Computed values

MoCr8 (I4/mmm) was studied in LDA, where its DOS within ~0.2 eV of E_F equals 0.730 states/eV per atom.